Simulation summary

With PBEsol against the same mixture, we obtain for Li5Mg3Pd5Ge5 in R3m (compare: mixture) a PBEsol decomposition energy ΔE_decomp (compound minus competing-phase mixture) of 39 meV/atom.
With HSE06 hybrid DFT, we obtain for beta-PtO2 in Pnnm a computed minimum direct band gap of 2.25 eV.